Simulation summary

PET-OMat-S (machine-learned potential) gives Mn3S2Se [P6_3mc, hexagonal] a volume of the unit cell of 284.4 Å³ and a number of atoms in the cell of 12.